Computed values

## orthorhombic barium bromide (No. 62)
DFT-r2SCAN results
volume of the conventional unit cell (12 atoms): 414.8 Å³

## Li2S (lithium sulfide) (No. 136)
PET-OMat-S+D3(BJ) (machine-learned potential) results
unit-cell volume: 102.0 Å³
number of formula units Z: 2

## Tl3GeO6 (No. 36)
DFT-r2SCAN results
volume of the conventional unit cell: 569.6 Å³
number of atoms in the cell: 40

## LaTiNO2 (No. 51)
MACE-MPA-0 (machine-learned potential) results
volume of the conventional unit cell (10 atoms): 124.8 Å³
volume per atom: 12.48 Å³

## W2B (ditungsten boride) (No. 140)
DFT (LDA) results
unit cell volume: 142.6 Å³
number of formula units Z: 4

## Hf2ZrNbO8 (No. 25)
DFT (LDA) results
cell volume V: 125.3 Å³
number of atoms in the cell: 12

## Mo3N4 (No. 63)
DFT-r2SCAN results
unit cell volume (84 atoms): 898.0 Å³

## Ca2Pt2Cd (No. 71)
DFT-PBEsol results
unit-cell volume: 217.4 Å³
number of atoms in the cell: 10
volume per atom: 21.74 Å³

## KTa8C4Se8 (No. 164)
DFT-r2SCAN results
cell volume V (21 atoms): 437.9 Å³

## AlN (aluminum nitride) (No. 136)
PET-OMat-S+D3(BJ) (machine-learned potential) results
unit-cell volume: 86.71 Å³
number of formula units Z: 4
volume per atom: 10.84 Å³

## HfFeSn (No. 216)
DFT-r2SCAN results
volume of the unit cell (Z = 4): 240.6 Å³

## InB3N4 (No. 215)
PET-OMAD-S (machine-learned potential) results
unit-cell volume: 63.95 Å³
number of formula units Z: 1
volume per atom: 7.994 Å³

## AuCu3-type YbTl3
DFT-PBEsol results
cell volume V: 104.2 Å³
number of formula units Z: 1

## MS2-lithium monoboride
r2SCAN+rVV10 results
volume of the conventional unit cell (8 atoms): 88.72 Å³

## LiSc2Pt (Fm-3m)
SCAN results
volume of the conventional unit cell: 282.6 Å³
number of formula units Z: 4

## Ta2WMo3 (No. 38)
SevenNet-l3i5 (machine-learned potential) results
conventional cell volume: 200.5 Å³
number of formula units Z: 2
volume per atom: 16.71 Å³

## KLuMg4S6 (R-3m)
DFT-HSE06 results
unit cell volume (hexagonal axes, Z = 3): 850.0 Å³
volume per atom: 23.61 Å³

## BaRhSb2 (No. 63)
r2SCAN+rVV10 results
cell volume: 431.8 Å³
number of atoms in the cell: 16
volume per atom: 26.99 Å³

## BeP2 (beryllium diphosphide) (No. 15)
r2SCAN+rVV10 results
unit cell volume (48 atoms): 753.1 Å³

## ScW5 (No. 10)
DFT-HSE06 results
unit cell volume (Z = 1): 97.98 Å³

## Ta7B2 (Pmmm)
DFT-r2SCAN results
volume of the conventional unit cell (18 atoms): 270.9 Å³

## Li2YAu4 (I4/mmm)
DFT-r2SCAN results
unit-cell volume (14 atoms): 255.2 Å³

## ordered YSc0.5Al0.5N2 (No. 160)
DFT-PBE results
volume of the conventional unit cell (hexagonal axes, 24 atoms): 296.6 Å³

## TlSe-type thallium indium diselenide
DFT-PBEsol results
cell volume V (16 atoms): 434.7 Å³